Computed values

| formula | symmetry | functional | net magnetic moment μ [Bohr magnetons per atom] |
|---|---|---|---|
| orthorhombic V3Ru3Pt2 | Pmmm | r2SCAN | 0.19 |